Computed values

formula & symmetry & system & theory & result \\
\hline
CaPt$_2$In$_2$ & #11 & - & r²SCAN & colour CIELAB (L*) 82; colour CIELAB (a*) 1; colour CIELAB (b*) 5; colour CIELAB (C*) 5 \\
Cu2ZnSiSSe3 & Cm & +1.6% biaxial strain in the (001) plane & r²SCAN & lowest optical phonon at the zone centre (negative if imaginary) 68.05 cm⁻¹ \\
low quartz (SiO$_2$) & - & F$_\text{O}$ center & HSE & transition level above valence band (+1/-1) 5.19 eV; transition level below conduction band (+1/-1) 2.62 eV \\
FrCuCl4 & C2/c & - & HSE & theoretical least direct gap 1.77 eV; theoretical band gap with spin-orbit coupling 1.74 eV; theoretical least direct gap with spin-orbit coupling 1.76 eV \\